First-principles data

r2SCAN+rVV10 run on SrGa2As2 in No. 14 finished: rigidity modulus = 29 GPa, Young's modulus E = 72 GPa
r2SCAN+rVV10 run on CsKLi4Sb2 in No. 25 finished: NN Li–Li separation = 2.77 Å, NN Li–Sb separation = 2.79 Å, NN Cs–Li separation = 3.57 Å, NN K–Li separation = 3.57 Å